{"formula": "Ga2Se5", "sg": "C2/m", "xc": "r²SCAN+rVV10", "cell volume V (14 atoms) [Å³]": 348.2}
{"formula": "Fe13CoIr2", "sg": "P4/mmm", "xc": "PBEsol", "cell volume V [Å³]": 185.2, "number of atoms in the cell": 16}
{"formula": "Li2NaCrF6", "sg": "Fm-3m", "xc": "MACE-MPA-0 (machine-learned potential)", "cell volume V (40 atoms) [Å³]": 564.7, "volume per atom [Å³]": 14.12}
{"formula": "BiGaNb", "sg": "Cc", "xc": "PBE", "cell volume V (24 atoms) [Å³]": 530.0}
{"formula": "Bi2CoNiZr4", "sg": "Pm", "xc": "r2SCAN", "cell volume V [Å³]": 167.0, "number of atoms in the cell": 8}
{"formula": "N2ReW", "sg": "P-3m1", "xc": "r2SCAN", "cell volume V (Z = 2) [Å³]": 82.72}
{"formula": "Cd3Te4Zn", "sg": "P-43m", "xc": "Stillinger-Weber (force field)", "cell volume V (8 atoms) [Å³]": 260.2}
{"formula": "AgBa2F2LiTe2", "sg": "P-4m2", "xc": "r2SCAN", "cell volume V (Z = 1) [Å³]": 198.9, "volume per atom [Å³]": 24.86}